Computed values

Task: estimate the DFT (PBE) result for CaV2As2 (P-3m1).
Answer: unit-cell volume 98.44 Å³ and number of formula units Z 1

Task: estimate the r2SCAN+U result for Ba4FeTaO8 (Cmmm).
Answer: unit-cell volume 443.0 Å³, number of atoms in the cell 28 and volume per atom 15.82 Å³

Task: estimate the PBE+D3(BJ) result for cristobalite-type boron arsenate (I-4, no. 82).
Answer: unit-cell volume 138.7 Å³ and number of formula units Z 2

Task: estimate the DFT (PBEsol) result for Ti3C2Al MAX phase.
Answer: unit-cell volume 149.2 Å³ and number of formula units Z 2

Task: estimate the PET-MAD-S 1.6+D3(BJ) (machine-learned potential) result for Ba2TiSnO6 (P4mm, no. 99).
Answer: unit-cell volume 134.2 Å³, number of atoms in the cell 10 and volume per atom 13.42 Å³

Q: What does revPBE give for 2H-copper indium oxide?
A: The unit-cell volume (Z = 2) is 118.4 Å³.

Q: What does HISS give for Zr3SiSe (Cmcm, no. 63)?
A: The unit-cell volume (20 atoms) is 408.6 Å³.

Q: What does DFT (r2SCAN) give for Ca2PtO4 (Cmmm)?
A: The unit-cell volume is 201.5 Å³ and the number of atoms in the cell is 14.

Task: estimate the DFT (r2SCAN) result for ordered MgPtSn0.5Si0.5 (Pmc21, no. 26).
Answer: unit-cell volume (12 atoms) 213.6 Å³

Q: What does r2SCAN0 give for lead aluminate (Ama2, no. 40)?
A: The unit-cell volume (28 atoms) is 392.0 Å³.

Q: What does MACE-MPA-0 (machine-learned potential) give for CoAuSn8 (C222, no. 21)?
A: The unit-cell volume is 484.9 Å³ and the number of formula units Z is 2.

Q: What does r2SCAN+U give for Ca2MnO4 (Cmce)?
A: The unit-cell volume (Z = 4) is 322.6 Å³.